Simulation summary

At the r2SCAN meta-GGA level, Ca2PtB10 (space group Pbam, no. 55) shows a states at the Fermi level of 0.043 per eV per atom. At the r2SCAN meta-GGA level, Nb5Si3 (space group I4/mcm) shows a states at the Fermi level of 0.37 per eV per atom. At the r2SCAN meta-GGA level, ScNb3C4 (space group Cmmm, no. 65) shows a states at the Fermi level of 0.29 per eV per atom. At the r2SCAN meta-GGA level, BaLa2Mg3 (space group P4/mmm) shows a states at the Fermi level of 0.93 per eV per atom. According to r2SCAN+rVV10, Ag2SbS3 (space group Imm2) has a states at the Fermi level of 0.24 per eV per atom. According to r2SCAN meta-GGA, SrNi2As2 (space group P4/nmm, no. 129) has a states at the Fermi level of 0.65 per eV per atom. According to r2SCAN meta-GGA, SrCaLa14 (space group P4/mmm) has a states at the Fermi level of 0.88 per eV per atom. At the r2SCAN meta-GGA level, TiPd2Zn (space group Pmmn, no. 59) shows a states at the Fermi level of 0.55 per eV per atom.